Simulation summary

| crystal | symmetry | method | n(Sc 3d) per atom summed over filled states | centroid of the occupied Sc 3d PDOS (E_VBM = 0) [eV] | n(H 1s) per atom summed over filled states | centroid of the occupied H 1s PDOS (E_VBM = 0) [eV] | n(C 2p) per atom summed over filled states | centroid of the occupied C 2p PDOS (E_VBM = 0) [eV] |
|---|---|---|---|---|---|---|---|---|
| C7H11O15S2Sc3 | P-1 | r²SCAN+rVV10 | 1.1 | -2.73 | 0.4 | -5.44 | 2.7 | -4.42 |